With SevenNet-0+D3(BJ) (machine-learned potential), we obtain for LaLuO2Bi2S4 in Imma a conventional cell volume (Z = 4) of 860.0 Å³. Calculations on WAs2 in P6222 with SevenNet-0 (machine-learned potential) yield a conventional cell volume (Z = 3) of 144.4 Å³ and a volume per atom of 16.05 Å³. With DFT-PBEsol, we obtain for HgZnSnSe2S2 in C2 a cell volume (14 atoms) of 353.5 Å³. With DFT-r2SCAN, we obtain for Rh13Ag3In14 in P4/mmm a volume of the conventional unit cell of 503.1 Å³ and a number of formula units Z of 1. Calculations on WSe3 in P6/mmm with GFN1-xTB (tight binding) yield a unit cell volume of 382.4 Å³ and a number of formula units Z of 3. With r2SCAN+rVV10, we obtain for Hg2AuSbF6 in P312 a cell volume of 154.5 Å³ and a number of atoms in the cell of 10. With DFT-PBEsol, we obtain for TmCo2B2C in I4/mmm a cell volume V of 123.1 Å³ and a number of formula units Z of 2. With r2SCAN+D3(BJ), we obtain for PdNS2F6 in Cmmm a unit cell volume of 285.8 Å³ and a number of formula units Z of 2. With DFT-r2SCAN, we obtain for RbNb3O2N4 in Immm a unit cell volume (40 atoms) of 618.8 Å³ and a volume per atom of 15.47 Å³. With DFT-PBEsol, we obtain for B2 TiRu a unit cell volume of 28.24 Å³, a number of atoms in the cell of 2 and a volume per atom of 14.12 Å³. With HSEsol, we obtain for CuHg2BS4 in I-4 a volume of the conventional unit cell of 298.8 Å³, a number of formula units Z of 2 and a volume per atom of 18.68 Å³. Calculations on TiPt2Al in P4/mmm with rMS-RPBEl yield a cell volume V of 58.92 Å³, a number of formula units Z of 1 and a volume per atom of 14.73 Å³. Calculations on HfZrSi2O8 in Pmm2 with PBE+D3(BJ) yield a volume of the unit cell of 132.5 Å³ and a number of formula units Z of 1. Calculations on Ir8GeSi7 in R3 with SevenNet-l3i5 (machine-learned potential) yield a unit cell volume (hexagonal axes) of 655.6 Å³, a number of formula units Z of 3 and a volume per atom of 13.66 Å³. With revPBE, we obtain for HfSi3O8 in R3m a unit-cell volume (hexagonal axes) of 735.8 Å³ and a number of atoms in the cell of 36. Calculations on RbNaAg2Se2 in P-3m1 with DFT-PBEsol yield a unit-cell volume of 149.6 Å³, a number of atoms in the cell of 6 and a volume per atom of 24.94 Å³.